DFT results

[DFT-HSE06] monoclinic LaTlSiS4 (P21): theoretical band gap = 3.4 eV
[DFT-HSE06] CoHf4S8 (C2/m): theoretical band gap = 0.0 eV
[DFT-r2SCAN] Cu4Au2Te (P4/nmm): theoretical band gap = 0.0 eV
[PBEsol+D3] tetragonal Cu2MgGeSe4 (I-42m), (100) surface plane, 8.6 Å film: theoretical band gap = 0.9 eV